| compound | space group | system | functional | remark | result |
|---|---|---|---|---|---|
| Al$_{3}$GaAs$_{3}$Sb | Cm, no. 8 | -1.5% biaxial strain in the (100) plane, other dimensions held | DFT (PBEsol) | - | softest optical mode frequency at q = 0 (negative if unstable) 50.20 cm^-1 |
| ZnMg$_{3}$Se$_{2}$Te$_{2}$ | R3m, no. 160 | - | LDA+U | - | cell volume per atom 27.4 A^3/atom |
| Sn$_{3}$Mg$_{5}$Cs$_{2}$ | I4/mmm, no. 139 | - | r2SCAN meta-GGA | - | abs. cross section per particle volume (small sphere in water, 400–700 nm) 9.2 μm²/μm³; abs. cross section per particle volume (small sphere in water, 700–1350 nm) 2.0 μm²/μm³ |
| Pt5Ag3 | Amm2 | +1% biaxial strain in the (001) plane | EAM (force field) | - | cell volume per atom 15.3 A^3/atom |
| TaNb2W5 | I4/mmm | - | r2SCAN meta-GGA | - | product of resistivity and electron mean free path along the least favourable axis 10.3 ×10⁻¹⁶ Ω m² |
| Ba$_{4}$TeSe$_{3}$ | Pmmm, no. 47 | free carriers (electrons) | HSE06 with spin–orbit coupling | - | Seebeck coefficient at 600 K and a carrier concentration of 1e+18 cm⁻³ -582 μV/K; Seebeck coefficient at 600 K and a carrier concentration of 1e+19 cm⁻³ -385 μV/K; Seebeck coefficient at 600 K and a carrier concentration of 1e+20 cm⁻³ -196 μV/K; Seebeck coefficient at 600 K and a carrier concentration of 1e+21 cm⁻³ -60 μV/K |
| AuYSrS$_{3}$ | Cmcm, no. 63 | - | r2SCAN meta-GGA | - | elastic stiffness constant C$_{44}$ 1.7 GPa; elastic stiffness constant C$_{55}$ 26.8 GPa; elastic stiffness constant C$_{66}$ 39.0 GPa |
| U$_{3}$NiO$_{10}$ | P$\bar{1}$, no. 2 | - | r²SCAN+U shifted to the HSE06 gap | - | direct-transition absorption onset at α = 1 × 10⁴ cm⁻¹ 3.55 eV; calculated absorption onset relative to the band gap 0.15 eV; direct-transition absorption onset at α = 10 × 10⁴ cm⁻¹ 3.86 eV; 589 nm absorption coefficient due to k-conserving transitions 0.00 per μm; ideal solar conversion efficiency of a 0.5 micron thick PV cell without phonon-assisted absorption 1.1 % |
| Pnma Ni2Si(100) on C2/c SrSiO3(11-1) | - | - | r²SCAN+rVV10 | - | minimum interfacial distance 1.85 Å; interface dipole potential 0.824 eV |
| Pb$_{3}$Sn$_{2}$SeTe$_{4}$ | R3m, no. 160 | - | rVV10 | doubtful | electron effective mass 0.12 mₑ |
| Ir$_{3}$Ge$_{7}$ | Im$\bar{3}$m, no. 229 | - | r²SCAN with spin–orbit coupling | The undoped crystal's own electrons and holes change the coefficient by 10 μV/K or more up to 10²¹ per cm³ at 300 K, up to 10²¹ at 600 K and up to 10²¹ at 900 K, and the second set's often at heavier doping and lower temperature too. Those values hang on the overlap, and on giving electrons and holes the same relaxation time. HSE06 gives these bands no gap | S$_{undoped}$(300 K) with DOS scattering -16 μV/K; S$_{undoped}$(600 K) with DOS scattering -16 μV/K; S$_{undoped}$(900 K) with DOS scattering -9 μV/K |
| LaFe2Br8 | Cm | - | r²SCAN+U+rVV10 | - | E$_{hull}$ 126 meV per atom; crystal density 4.05 g/cm³ |
| TaZr$_{2}$HfN$_{4}$ | P2/m, no. 10 | - | r2SCAN meta-GGA | - | electric field gradient (EFG) V$_{zz}$ at hafnium nuclei -1.60 ×10²¹ V/m²; electric field gradient asymmetry η at the hafnium nucleus 0.67; modulus of the hafnium nuclear quadrupole coupling e²Qq/h 130 MHz; position of the highest-frequency peak in the hafnium NQR spectrum 26.6 MHz; electric field gradient (EFG) V$_{zz}$ at tantalum nuclei -2.24 ×10²¹ V/m²; electric field gradient asymmetry η at the tantalum nucleus 0.42 |
| CrSrTlF$_{6}$ | Imma, no. 74 | - | r²SCAN+U | - | cell volume per atom 16.4 A^3/atom |
| PtNi$_{3}$ | Pnma, no. 62 | - | r2SCAN meta-GGA | - | incompressibility 210 GPa |
| ScAgSe$_{2}$ | P2$_{1}$2$_{1}$2$_{1}$, no. 19 | - | r2SCAN meta-GGA | - | VBM shift per unit temperature at room temperature excluding lattice expansion 0.12 meV/K; zero-point renormalization of the valence band maximum at fixed lattice parameters 30 meV; valence band edge shift at room temperature (fixed lattice) 54 meV |